Compound; Symmetry; Functional; E above hull [meV/atom]; Cohesive energy [eV atom⁻¹]; Volumetric mass density [g cm⁻³]; SOC-corrected formation energy [eV atom⁻¹]
InGa5I6; C2/m, #12; r2SCAN+rVV10; 113; 2.51; 4.80; -0.287